Computed values

DFT-PBEsol run on KTiTe₂ in R3m, #160 finished: conventional cell volume (hexagonal axes, 12 atoms) = 344.7 Å³
DFT (LDA) run on Li₆SbO₅I in F-43m, #216 finished: volume of the unit cell = 646.1 Å³, number of atoms in the cell = 52
DFT-PBE run on W₄TaMo₃ in Pm, #6 finished: unit cell volume (Z = 1) = 132.5 Å³, volume per atom = 16.56 Å³
DFT-PBE run on Pb2HfSnO6 in R3m finished: unit cell volume (hexagonal axes, Z = 3) = 433.0 Å³
MACE-MPA-0 (machine-learned potential) run on CaSn₂CdO₄ in Pm, #6 finished: volume of the unit cell = 149.4 Å³, number of formula units Z = 1
PET-MAD-S 1.6 (machine-learned potential) run on CaHgF₄ in P4/mmm, #123 finished: unit-cell volume (Z = 1) = 83.36 Å³
DFT-r2SCAN run on ScHf₃Ni₁₂ in Im-3m, #229 finished: conventional cell volume (Z = 2) = 400.3 Å³, volume per atom = 12.51 Å³
MACE-MPA-0 (machine-learned potential) run on Pb2Mg3As2O2 in I4/mmm finished: unit-cell volume (Z = 2) = 343.6 Å³
r2SCAN+U run on NiTiGe₂O₇ in P1, #1 finished: unit cell volume = 126.1 Å³, number of atoms in the cell = 11
OFR2 run on MgMn4Sn in F-43m finished: unit cell volume = 311.1 Å³, number of atoms in the cell = 24, volume per atom = 12.96 Å³
PET-OMat-S (machine-learned potential) run on Si₃C in P-6m2, #187 finished: unit cell volume = 120.7 Å³, number of formula units Z = 2, volume per atom = 15.09 Å³
DFT-r2SCAN run on Th2Ir3Al9 in Cmcm finished: volume of the conventional unit cell = 959.3 Å³, number of formula units Z = 4
DFT-PBE run on lithium tetrafluoroaluminate in R-3m, #166 finished: cell volume V (hexagonal axes) = 177.5 Å³, number of formula units Z = 3, volume per atom = 9.859 Å³
SevenNet-l3i5 (machine-learned potential) run on Co₅CuP in P4/mmm, #123 finished: unit-cell volume = 79.47 Å³, number of formula units Z = 1, volume per atom = 11.35 Å³
DFT-r2SCAN run on BeAu in Pm-3m finished: cell volume V (2 atoms) = 25.56 Å³
HISS run on ScPdGa5 in P4/mmm finished: conventional cell volume (7 atoms) = 119.6 Å³, volume per atom = 17.08 Å³
SevenNet-l3i5 (machine-learned potential) run on CaRu2SiGe in I4mm finished: unit cell volume = 178.6 Å³, number of atoms in the cell = 10, volume per atom = 17.86 Å³
RPBE run on lithium nitride hydride in I4₁/a, #88 finished: volume of the conventional unit cell (24 atoms) = 247.7 Å³, volume per atom = 10.32 Å³
rev-vdW-DF2 run on Au2Ga2Se3Te in C2 finished: unit cell volume = 420.4 Å³, number of formula units Z = 2
PET-OMAD-S (machine-learned potential) run on TaAgInSn in Pmmm, #47 finished: conventional cell volume = 76.65 Å³, number of formula units Z = 1
DFT-PBE run on Ti₂CO in R-3m, #166 finished: unit-cell volume (hexagonal axes, Z = 3) = 121.3 Å³
GFN1-xTB (tight binding) run on B₃AlNAs₃ in P3m1, #156 finished: cell volume (Z = 1) = 106.0 Å³
PET-MAD-S 1.6 (machine-learned potential) run on Al₃As₂Sb in Imm2, #44 finished: unit cell volume = 299.8 Å³, number of formula units Z = 2, volume per atom = 24.99 Å³
r2SCAN+rVV10 run on Bi₂ZnFeTe₅ in P2/c, #13 finished: cell volume = 1143 Å³, number of formula units Z = 4
DFT-PBE run on Cs₂LiGaI₆ in P4/mmm, #123 finished: unit cell volume (Z = 1) = 426.8 Å³
DFT (LDA) run on Ag₂PtF₆ in P-3m1, #164 finished: unit cell volume (9 atoms) = 105.5 Å³
optB88-vdW run on WMoO6 in Imma finished: volume of the conventional unit cell = 454.2 Å³, number of formula units Z = 4
MACE-MPA-0 (machine-learned potential) run on ScV3O6 in R3 finished: unit-cell volume (hexagonal axes) = 329.5 Å³, number of atoms in the cell = 30
MACE-MPA-0 (machine-learned potential) run on TaSbSe₅ in I4mm, #107 finished: volume of the unit cell = 662.8 Å³, number of atoms in the cell = 14
PET-OMAD-S+D3(BJ) (machine-learned potential) run on niobium arsenide in I4₁md, #109 finished: unit-cell volume = 132.5 Å³, number of formula units Z = 4, volume per atom = 16.57 Å³
OFR2 run on MgHfAg₄ in Cmmm, #65 finished: unit-cell volume = 209.8 Å³, number of formula units Z = 2
DFT-PBEsol run on B2 cobalt aluminide in Pm-3m, #221 finished: unit cell volume = 22.44 Å³, number of formula units Z = 1